{"formula": "Au2HfTe3", "sg": "C2/m", "xc": "r2SCAN + SOC", "spin splitting ΔEVB [meV]": 0.00, "valence-band spin-splitting coefficient α [eV Å]": 0.00, "conduction-electron spin splitting [meV]": 0.00, "CB spin-splitting coefficient α [eV Å]": 0.00}
{"formula": "C20H14F4O4", "sg": "P-1", "xc": "r2SCAN + SOC", "spin splitting ΔEVB [meV]": 0.00, "valence-band spin-splitting coefficient α [eV Å]": 0.00, "conduction-electron spin splitting [meV]": 0.00, "CB spin-splitting coefficient α [eV Å]": 0.00}
{"formula": "C14H14CdN4O4", "sg": "Iba2", "xc": "r2SCAN + SOC", "spin splitting ΔEVB [meV]": 0.00, "conduction-electron spin splitting [meV]": 0.00}
{"formula": "FrK2Cu3As2", "sg": "R-3m", "xc": "r2SCAN + SOC", "spin splitting ΔEVB [meV]": 0.00, "valence-band spin-splitting coefficient α [eV Å]": 0.00, "conduction-electron spin splitting [meV]": 0.00, "CB spin-splitting coefficient α [eV Å]": 0.00}